{"compound": "LaGaSn", "space_group": "Cmcm", "method": "r2SCAN+rVV10", "net magnetic moment μ [μ_B/atom]": 0.00}
{"compound": "yttrium silver zinc arsenide YAgZnAs2", "space_group": "P3m1, #156", "method": "HSE06", "net magnetic moment μ [μ_B/atom]": 0.00}